Simulation summary

According to r2SCAN+rVV10, CsPd4Zn2As2 (P4/mmm) has a net moment of 0.00 μB/atom.
At the r2SCAN level, Ti6Al2C (#225) shows a net moment of 0.26 μB/atom.